Calculated properties

O6 Sc1 Sr2 Te1 in R-3, rhombohedral; DFT-r2SCAN; E above hull 115 meV/atom; cohesive energy Ec 5.35 eV atom⁻¹; DOS at EF 0.30 per eV per atom; band-structure Sommerfeld coefficient γ_band 7.1 mJ/(mol K²); theoretical density 5.44 g cm⁻³; formation energy per atom including spin-orbit coupling -2.650 eV atom⁻¹
In1 Nb3 Zn2 in P4/mmm, tetragonal; PBEsol+DMFT; γel 7.926 mJ/(mol K²)
Ru2HfSi in P4/mmm; DFT-r2SCAN; αV/3 (300 K) 7.591 ×10⁻⁶ K⁻¹; thermodynamic Grüneisen parameter γth at room temperature 2.123; Cp at room temperature 93.20 J/(mol K); entropy at 298.15 K 114.72 J/(mol K)
O5 Pd1 Zn4 in P4_2/mmc, tetragonal; r²SCAN, harmonic, at constant volume; molar heat capacity at constant volume at 298 K (harmonic, r²SCAN) 197 J/(mol K)